First-principles data

HSE06 gives LuSeO3F (P21/m) a unit cell volume of 193.8 Å³, a number of atoms in the cell of 12 and a volume per atom of 16.15 Å³.